Computed values

With DFT-PBEsol, we obtain for Li₂CoMn₃O₈ (R3m, #160) a unit-cell volume (hexagonal axes) of 394.7 Å³ and a number of atoms in the cell of 42.